compound & space group & case & theory & result \\
\hline
V2Ni9Sn & P4/mmm & - & r2SCAN & elastic constant (C11) 304 GPa; elastic constant (C12) 169 GPa; elastic constant (C13) 169 GPa; elastic constant (C33) 291 GPa; elastic constant (C44) 114 GPa; elastic constant (C66) 129 GPa \\
hexagonal Zn5Cu & P-62m & - & r2SCAN & mean interband ε2 from 800 to 2500 nm 15 \\
monoclinic PuAgI4 & P2/m & - & r²SCAN+rVV10 & effective density of valence states at 300 K 4e+19 per cm³; distance to the next valence band of its spin 0.15 eV \\
BaCdS2 & Pnma & electrons & r²SCAN + SOC & Seebeck coefficient at 600 K (doping 1e+18 per cm³) -451 μV/K; Seebeck coefficient at 600 K (doping 1e+19 per cm³) -258 μV/K; Seebeck coefficient at 600 K (doping 1e+20 per cm³) -104 μV/K \\
HfSiO4 & I41/amd & N on O's site next to P on Si's site & HSE06 & transition level above valence band (+2/+1) 0.97 eV; transition level below conduction band (+2/+1) 6.27 eV; transition level above valence band (+1/0) 1.69 eV; transition level below conduction band (+1/0) 5.55 eV; transition level above valence band (0/-2) 6.19 eV; transition level below conduction band (0/-2) 1.05 eV \\
tetragonal ZnMg4La5 & P4/mmm & - & r2SCAN & log moment slope with log volume 4.49; hydrostatic bulk modulus 35.9 GPa \\
A-site-ordered perovskite Fe4Cu3TmO12 & Im-3 & - & r²SCAN+U & highest phonon frequency 647 cm-1; mean phonon frequency 361 cm-1; Debye temperature of the mean phonon frequency 692 K; widest phonon gap 21 cm-1; zero point energy 67.1 meV/atom; isochoric specific heat at 298 K 0.490 J/(g K) \\
BiZnO3 & R3 & electrons & HSE06 + SOC & highest power factor over relaxation time (300 K) 4.1 ×10¹⁰ W/(m K² s); highest power factor over relaxation time (600 K) 12 ×10¹⁰ W/(m K² s); highest power factor over relaxation time (900 K) 20 ×10¹⁰ W/(m K² s) \\
rhombohedral AlIn5O4 & R-3m & - & r2SCAN & density 6.74 g/cm³; energy above competing phases 37 meV/atom; cohesive energy 4.26 eV/atom; states at Fermi level 0.15 per eV per atom \\
monoclinic Li2GeAt4 & C2/m & - & r²SCAN + SOC & valence spin splitting 0.00 meV; valence spin splitting coefficient α 0.00 eV Å; conduction spin splitting 0.00 meV; conduction spin splitting coefficient α 0.00 eV Å \\
cubic AlLiIrZr & F-43m & - & r2SCAN & bulk modulus 145 GPa \\
NdN(100) [Fm-3m] on Sr3BiN(100) [Pm-3m] & - & - & r²SCAN+rVV10 & work of separation 1.02 J/m²; shortest distance across 2.36 Å \\
cubic CuFeTi2 & Fm-3m & - & r2SCAN & Curie temperature 823 K; mean field temperature 964 K; Curie Weiss temperature 964 K; magnon bandwidth 358 meV \\
AcCuUS5 & C2/c & - & r²SCAN+rVV10 & energy of formation -1.4 eV per atom \\
tetragonal Au2Rh2V & I4/mmm & - & r²SCAN + SOC & orbital moments (spins along c, V) 0.008 μB; orbital moments (spins along c, Rh) 0.001 μB; orbital moments (spins along a, V) -0.001 μB; orbital moments (spins along a, Rh) 0.008 μB \\
tetragonal AuPtScY & P4mm & - & r2SCAN & wavelength (dip in reflectance) 450 nm; reflectance (dip in reflectance) 23 % \\